- MgGeP$_2$ (magnesium germanium phosphide) (I$\bar{4}$2d, no. 122), antimony-on-germanium substitution: r²SCAN with HSE06 band edges unpaired electrons (charge +1) 0.00, unpaired electrons (charge 0) 1, unpaired electrons (charge -1) 0.00
- β-C2S, manganese-on-calcium substitution, site 4e at 0.02 0.0 0.3: r²SCAN with HSE06 band edges (remark: further charges may be stable) unpaired electrons (charge +2) 3, unpaired electrons (charge +1) 4, unpaired electrons (charge 0) 5, unpaired electrons (charge -3) 4
- CaTa2O(P4O13)(P2O7) (C2/m), Ca on Ta's site, site 4g at 0 0.24 0: r²SCAN with HSE06 band edges (remark: further charges may be stable) unpaired electrons (charge 0) 1, unpaired electrons (charge -1) 2, unpaired electrons (charge -2) 1, unpaired electrons (charge -3) 0.00
- baddeleyite-type titania (P2$_1$/c, no. 14), missing oxygen atom, site 4e at 0.44 0.18 0.65: r²SCAN with HSE06 band edges (remark: further charges may be stable) unpaired electrons (charge +2) 0.00, unpaired electrons (charge +1) 1
- Ba5Se4S (Immm), interstitial Ba: r²SCAN+rVV10 with HSE06 band edges (remark: further charges may be stable) unpaired electrons (charge +2) 0.00, unpaired electrons (charge +1) 1
- CuNbS$_3$ (Pnma, no. 62), tungsten-on-niobium substitution: r²SCAN with HSE06 band edges (remark: further charges may be stable) unpaired electrons (charge +1) 0.00, unpaired electrons (charge 0) 1
- Ca2MgWO6 (P21/c), Mg on W's site: r²SCAN with HSE06 band edges (remark: further charges may be stable) unpaired electrons (charge -2) 2, unpaired electrons (charge -3) 1, unpaired electrons (charge -4) 0.00
- skutterudite cobalt triarsenide, hydrogen interstitial: r²SCAN with HSE06 band edges unpaired electrons (charge 0) 1, unpaired electrons (charge -1) 0.00
- melilite-type Ba$_2$MgGe$_2$O$_7$, antimony-on-germanium substitution: r²SCAN with HSE06 band edges unpaired electrons (charge +1) 0.00, unpaired electrons (charge 0) 1, unpaired electrons (charge -1) 0.00
- Mg$_3$WN$_4$ (Pmn2$_1$, no. 31), tungsten antisite on the nitrogen site, site 2a at 0 0.83 0.14: r²SCAN with HSE06 band edges (remark: further charges may be stable) unpaired electrons (charge +2) 1, unpaired electrons (charge +1) 2, unpaired electrons (charge -1) 2, unpaired electrons (charge -2) 1, unpaired electrons (charge -3) 0.00
- β-GaSe (P63/mmc), I on Se's site: r²SCAN+rVV10 with HSE06 band edges unpaired electrons (charge +1) 0.00, unpaired electrons (charge 0) 1, unpaired electrons (charge -1) 0.00
- Sc$_2$CF$_2$ (P$\bar{3}$m1, no. 164), scandium self-interstitial: r²SCAN+rVV10 with HSE06 band edges (remark: further charges may be stable) unpaired electrons (charge +3) 0.00, unpaired electrons (charge +2) 1, unpaired electrons (charge +1) 2
- RbCdCl$_3$ (rubidium cadmium chloride) (Pnma, no. 62), oxygen-on-chlorine substitution, site 4c at 0.47 0.25 0.1: r²SCAN+rVV10 with HSE06 band edges unpaired electrons (charge +1) 0.00, unpaired electrons (charge 0) 1, unpaired electrons (charge -1) 0.00
- sulvanite Cu$_3$NbTe$_4$ (P$\bar{4}$3m, no. 215), iodine-on-tellurium substitution: r²SCAN+rVV10 with HSE06 band edges (remark: further charges may be stable) unpaired electrons (charge +1) 0.00, unpaired electrons (charge 0) 1
- Ag$_4$P$_2$S$_7$ (C2/c, no. 15), nitrogen-on-sulfur substitution, site 4e at 0 -0.0 0.25: r²SCAN with HSE06 band edges unpaired electrons (charge 0) 1, unpaired electrons (charge -1) 0.00
- K2Zn(H2P2O7)2·2H2O (P-1), interstitial O: r²SCAN with HSE06 band edges unpaired electrons (charge +2) 0.00, unpaired electrons (charge +1) 1, unpaired electrons (charge 0) 0.00, unpaired electrons (charge -1) 1, unpaired electrons (charge -2) 0.00